crystal & space group & system & theory & remark & result & expt. \\
\hline
In$_3$NbS$_4$ & I$\bar{4}$3m, cubic & - & r2SCAN & - & density 4.255 g/cm³; mean distance to the nearest neighbour 2.591 Å; lattice constant a 7.614 Å; mean distance from the In site to its 4 nearest neighbours 3.110 Å & - \\
BaNi9P5 & P63/mmc & - & r2SCAN & - & reflectance (450 nm) 46 %; reflectance (550 nm) 51 %; reflectance (633 nm) 53 %; reflectance (650 nm) 53 % & - \\
SmGd$_3$Al$_4$O$_{12}$ & Pm, monoclinic & - & r2SCAN & - & energy above hull 1 meV/atom; density 7.37 g/cm³; net moment without the 4f moments of Sm 7 μB per formula unit & - \\
CsCu$_3$O$_2$ & P$\bar{3}$m1, trigonal & hole transport & r2SCAN + spin-orbit coupling & - & Seebeck coefficient at 300 K (doping 1e+18 per cm³) 604 μV/K; Seebeck coefficient at 300 K (doping 1e+19 per cm³) 408 μV/K; Seebeck coefficient at 300 K (doping 1e+20 per cm³) 227 μV/K; Seebeck coefficient at 300 K (doping 1e+21 per cm³) 84 μV/K & - \\
RbK3O2 (rubidium potassium oxide) & P-4m2, no. 115 & - & r2SCAN & - & electron density of states mass 0.40 m_e; effective density of conduction states at 300 K 6.4e+18 per cm³; distance to the next conduction band 1.13 eV; hole mass 4.9 m_e; hole density of states mass 5.1 m_e; effective density of valence states at 300 K 2.9e+20 per cm³ & - \\
Zr6WIr5 & Immm & - & r2SCAN & - & states at the Fermi level per eV per atom of its element (Zr 4d) 0.66; states at the Fermi level per eV per atom of its element (W 5d) 0.40; states at the Fermi level per eV per atom of its element (Ir 5d) 0.90 & - \\
Re$_3$S$_4$SeTe & Cm, monoclinic & - & r2SCAN+D3(BJ) & - & density of states within about 0.4 eV of the Fermi level 0.371 states/eV per atom & - \\
Ag3Sn & Imm2 & - & PBEsol + spin-orbit coupling & - & resistivity at 300 K 7.8 μΩ cm & Ag3Sn (Cu3Ti type (oP8), Pmmn): resistivity = 12.5 μΩ cm \\
MgAu$_4$Al$_2$ & P6$_3$/mmc, hexagonal & - & r2SCAN & - & plasma frequency 6.42 eV; rms Fermi velocity 11.5 ×10⁵ m/s; resistivity times mean free path 14.5 ×10⁻¹⁶ Ω m²; lowest plasma frequency 5.68 eV; highest plasma frequency 6.76 eV; resistivity times mean free path along best axis 13.2 ×10⁻¹⁶ Ω m² & - \\
HfAuGa & F$\bar{4}$3m, cubic & - & r2SCAN & - & volume 20.1 Å³/atom & - \\
ScNbIr2Bi2 & Pmn21 & at 300 K & r2SCAN & - & frequency below which heat is carried (50%) 48 cm-1; frequency below which heat is carried (90%) 90 cm-1 & - \\
Sr2AgAuO4 & C2/m & - & r2SCAN & doubtful: two programs disagree under PBEsol & hole mass (harmonic mean over directions) 0.807 m_e & - \\
LaInGe & Cmcm, orthorhombic & - & r2SCAN & - & quadrupole coupling size (In) 259 MHz; highest NQR line (In) 42.9 MHz; field gradient Vzz (Ge) -5.73 ×10²¹ V/m²; field gradient's asymmetry (Ge) 0.48; quadrupole coupling size (Ge) 27.2 MHz; highest NQR line (Ge) 4.44 MHz & - \\
CsRb2Sb2Cl9 & P-3m1 & - & r2SCAN+rVV10 & - & field gradient Vzz (Cs) 0.75 ×10²¹ V/m²; field gradient's asymmetry (Cs) 0.00; quadrupole coupling size (Cs) 0.062 MHz; highest NQR line (Cs) 0.013 MHz; field gradient Vzz (Rb) -0.21 ×10²¹ V/m²; field gradient's asymmetry (Rb) 0.00 & - \\
MgSnP$_2$ & P$\bar{4}$m2, tetragonal & temperature: 300 & Boltzmann equation in PET-MAD, on a structure that the potential relaxed and DFT didn't & - & share of the lattice thermal conductivity that is tunnelling between modes at 300 K by the Boltzmann equation in a learned potential 0.18 %; share of the heat-carrying phonons' scattering that is by four-phonon collisions at 300 K by the Boltzmann equation in a learned potential 9.1 %; free path beyond which half of the heat is carried at 300 K by the Boltzmann equation in a learned potential 170.0 nm; lattice thermal conductivity along a at 300 K by the Boltzmann equation in a learned potential 29.22 W/(m K); lattice thermal conductivity along b at 300 K by the Boltzmann equation in a learned potential 29.22 W/(m K); lattice thermal conductivity along c at 300 K by the Boltzmann equation in a learned potential 18.95 W/(m K) & - \\
LiY2Si2 & P4/mbm & (211) surface & r2SCAN & - & surface energy 1.19 J/m2 & - \\